Within BLYP, Fe2B2O5 (P-1) is found to have a formation enthalpy of -1.84 eV atom⁻¹.
Within PBEsol+U, the vanadium molybdenum oxide V3MoO6 (R3, no. 146) is found to have a highest polar LO phonon frequency of 663 cm⁻¹.
Within r2SCAN meta-GGA, Ba2Pd6GeBi (C2/m, no. 12) is found to have a Ge 4p orbital occupancy per atom of 3.0, a centroid of the occupied Ge 4p PDOS (EF = 0) of -3.28 eV, a Bi 6s orbital occupancy per atom of 1.7, a centroid of the occupied Bi 6s PDOS (EF = 0) of -11.46 eV, a Bi 6p orbital occupancy per atom of 3.8 and a centroid of the occupied Bi 6p PDOS (EF = 0) of -2.93 eV.
Within r2SCAN meta-GGA, intermetallic CrAu5 (Pm, no. 6) is found to have a DOS within ~0.4 eV of EF of 0.327 states/eV per atom and a largest atomic spin magnetic moment of 3.859 μ_B.
Within r²SCAN+rVV10, a (10-14) slab of PrGeO (R-3m, no. 166) is found to have a surface energy σ of 0.94 J/m2.
Within r2SCAN meta-GGA, Ca6N3H2 (C2/m, no. 12) is found to have an electron population outside the atomic regions per formula unit of 0.52.
C18H20N8O2Pt (P-1) was studied in HSE06 hybrid DFT, where its computed energy band gap equals 3.75 eV.
Ba2BiSbS5 (Cmc21, no. 36) was studied in HSE06 with spin–orbit coupling, where its intrinsic electrical conductivity divided by the relaxation time at room temperature equals 0.030 ×10¹⁸ per Ω m s, its intrinsic electrical conductivity divided by the relaxation time at 600 K equals 0.57 ×10¹⁸ per Ω m s and its intrinsic electrical conductivity divided by the relaxation time at 900 K equals 1.8 ×10¹⁸ per Ω m s.
RbLiRuO4 (P63) was studied in r2SCAN meta-GGA, where its CBM effective mass equals 15.00 m₀.
intermetallic Sc6CoZn5 (Cmmm, no. 65) was studied in r2SCAN meta-GGA, where its Fermi-level DOS projected onto Sc 3d orbitals (per eV per Sc atom) equals 0.90, its Fermi-level DOS projected onto Co 3d orbitals (per eV per Co atom) equals 0.21 and its Fermi-level DOS projected onto Zn 3d orbitals (per eV per Zn atom) equals 0.017.
Within r²SCAN+U, the magnesium chromium niobium oxide Mg2CrNb2O8 (C2/c, no. 15) is found to have a conduction-band density-of-states effective mass of 8.2 m₀, an effective density of states in the conduction band at room temperature of 5.9e+20 cm^-3, a ΔE to next CB (same spin) of 0.22 eV, a valence-band hole effective mass of 15 m₀, a DOS effective mass m*_DOS (holes) of 9.0 m₀ and a Nv at room temperature of 6.7e+20 cm^-3.
Within r²SCAN+DMFT at 600 K with J = 0.28 eV and a fixed double counting, paramagnetic, titanium(II) telluride (P63/mmc, no. 194) (j: 0.28, double counting: fixed, bands: r2scan, kelvin: 600) is found to have a gap in the paramagnetic DMFT spectral function of 0.0 eV, a largest dynamically screened local magnetic moment along a single axis in the paramagnetic phase (DMFT) of 0.48 μ_B and a largest instantaneous local magnetic moment along one axis from DMFT of 1.62 μ_B.
Within r2SCAN meta-GGA, the scandium nickel arsenide ScNiAs2 (P4/nmm, no. 129) is found to have a Vzz at the Sc nucleus of -0.82 ×10²¹ V/m², a scandium electric field gradient (EFG) asymmetry parameter of 0.00, a modulus of the scandium nuclear quadrupole coupling e²Qq/h of 4.37 MHz, a frequency of the uppermost Sc NQR line of 0.936 MHz, a Vzz at the Ni nucleus of 3.05 ×10²¹ V/m² and a nickel electric field gradient (EFG) asymmetry parameter of 0.00.
Within r2SCAN meta-GGA, B replacing Si in a-Hf18.18Si18.18N18.18O45.45 (arithmetic mean over sites) (remark: the same calculation in HSE06 failed its lab check in oxides; a learned potential made the glass) is found to have an acceptor level (1-/0) above Ev of 0.41 eV.
the rubidium copper mercury fluoride Rb4CuHg3F12 (I4/mmm, no. 139) was studied in r2SCAN meta-GGA, where its magnitude of the Cu spin magnetic moment with spin-orbit coupling equals 0.76 μ_B.
Y3S4 (C2/m) was studied in r²SCAN+rVV10, where its density ρ equals 3.97 g/cm^3, its energy above the lowest-energy combination of other phases equals 45 meV per atom, its atomisation energy per atom equals 5.99 eV atom⁻¹ and its total density of states (TDOS) at EF equals 0.17 per eV per atom.
ditantalum pentoxide (Pmmn, no. 59) (-3% biaxial strain parallel to (001)) was studied in r2SCAN meta-GGA (remark: without LO-TO splitting), where its highest Γ-point phonon frequency equals 1087 cm⁻¹.
Within r2SCAN meta-GGA, a self-trapped electron polaron in cadmium beryllium sulfide Cd3BeS4 (P-43m, no. 215) (remark: no self-trapped carrier was found) is found to have an energy gain of the trapped state over the delocalized state of 0.00 eV.
barium copper tin sulfide (P3121, no. 152) was studied in r²SCAN with spin–orbit coupling (remark: The undoped crystal's own electrons and holes change the coefficient by 10 μV/K or more up to 10¹⁹ per cm³ at 900 K, and the second set's often at heavier doping and lower temperature too. Those values, of which some even have their sign reversed, hang on the gap, and on giving electrons and holes the same relaxation time. r2SCAN usually makes a gap too narrow. HSE06 gives these bands a gap of 1.60 eV), where its ni(600 K) equals 2e+16 cm^-3 and its ni(900 K) equals 5.2e+17 cm^-3.
Tm(OH)2Cl (P21/m, no. 11) (T/K = 300) was studied in r²SCAN+rVV10, where its median mean free path Λ of thermal energy carriers equals 27 nm, its median phonon group velocity (heat-carrying modes) equals 2.3 km/s and its median relaxation time of heat-carrying phonons equals 10 ps.
Ba8Y4CuW3O24 (I4/mmm, no. 139) was studied in r2SCAN meta-GGA, where its magnitude of the Cu spin magnetic moment with spin-orbit coupling equals 0.67 μ_B.
P-type conduction in BaGeB2S6 (P1, no. 1) was studied in HSE06 with spin–orbit coupling, where its thermoelectric power at room temperature and a carrier density of 1e+18 cm⁻³ equals 706 μV K⁻¹, its thermoelectric power at room temperature and a carrier density of 1e+19 cm⁻³ equals 508 μV K⁻¹, its thermoelectric power at room temperature and a carrier density of 1e+20 cm⁻³ equals 311 μV K⁻¹ and its thermoelectric power at room temperature and a carrier density of 1e+21 cm⁻³ equals 126 μV K⁻¹.
Ba3AlF9 (Pnma) was studied in r2SCAN meta-GGA, where its one-dimensional r.m.s. amplitude of vibration of barium atoms at 298 K equals 0.101 angstrom, its one-dimensional r.m.s. amplitude of vibration of aluminum atoms at 298 K equals 0.092 angstrom and its one-dimensional r.m.s. amplitude of vibration of fluorine atoms at 298 K equals 0.137 angstrom.
Within r²SCAN with spin–orbit coupling, p-type conduction in intermetallic Ba2Pb (Pnma, no. 62) (remark: The undoped crystal's own electrons and holes change the coefficient by 10 μV/K or more up to 10¹⁸ per cm³ at 300 K, up to 10¹⁹ at 600 K and up to 10²⁰ at 900 K, and the second set's often at heavier doping and lower temperature too. Those values, of which some even have their sign reversed, hang on the gap, and on giving electrons and holes the same relaxation time. r2SCAN usually makes a gap too narrow) is found to have a max. power factor/τ (T = 300 K) of 4.1 ×10¹⁰ W/(m K² s), a max. power factor/τ (T = 600 K) of 11 ×10¹⁰ W/(m K² s) and a max. power factor/τ (T = 900 K) of 13 ×10¹⁰ W/(m K² s).
Rb2KHTe (P4/mmm, no. 123) was studied in r²SCAN+rVV10 shifted to the HSE06 gap, where its static index of refraction (electronic only) equals 1.94, its ε∞ equals 3.75, its refractive index at 589 nm equals 2.04, its birefringence Δn at long wavelengths equals 0.023, its optical anisotropy Δn (589 nm) equals 0.033 and its νd equals 12.
Within r2SCAN meta-GGA, Ca2FeSn2 (C2/m) is found to have a d ln μ/d ln V of the magnetic moment μ of 0.35 and an incompressibility K of 50.3 GPa.
Within r²SCAN+rVV10 with HSE06 band edges, the A-type Nd2O3 (0001)/hexagonal WSe2 (0001) heterointerface (remark: 4f levels left out) is found to have a valence band offset ΔEv (positive if lower in WSe2) of -1.66 eV and a conduction band offset ΔEc (positive if lower in WSe2) of 2.19 eV.
Within DFT-LDA, Hf2H4Se3S (Cm) (remark: doubtful: it includes the strain energy of another functional's geometry) is found to have a formation enthalpy of -0.85 eV atom⁻¹.
Within r2SCAN meta-GGA, intermetallic Ca2AgGa3Al4 (P-4m2, no. 115) is found to have a lightness (L*) of 80, a CIELAB a* (+ red, − green) of -1, a CIELAB b* of -4 and a chroma (C*ab) of 4.
Within MACE-MPA-0 (machine-learned potential), intermetallic BaLa (Cmmm, no. 65) (remark: doubtful: it relaxed to a cell whose proportions differ from the given one's by over 8%) is found to have a lowest optical-branch frequency at the BZ center (negative for an imaginary mode) of -29.56 cm⁻¹.
the scandium iron germanide ScFe6Ge6 (P6/mmm, no. 191) was studied in r2SCAN meta-GGA, where its net spin moment equals 0.00 μB/atom.
the zirconium tantalum silicide Zr2Ta3Si4 (P21/c, no. 14) was studied in r2SCAN meta-GGA, where its interband ε2 averaged over 800–2500 nm equals 41.